compound; symmetry; case; method; computed E_g [eV]; experimental value
Cu2Eu2CaO6; C2/c; -; DFT-HSE06; 1.78; -
SrTeWO6; P3; at the lattice parameters of BaTeWO6; DFT-PBEsol; 2.89; -
YAsO3; R3m; -; DFT-HSE06; 5.55; -
BiSnSr4O; Cmcm; -; DFT-HSE06; 0.00; -
Ba2RbP5O15; Pc; structure from r2SCAN relaxation; HSE06 with spin-orbit coupling; 7.14; -
HfRhCa2O6; P21/c; -; DFT-HSE06; 1.36; -
Nb2InC; R-3m; -; DFT-HSE06; 0.00; Nb2InC (P63/mmc): band gap 0 eV (a metal, no gap)
FrAgPuSe3; Cmcm; -; r²SCAN+rVV10; 0.25; -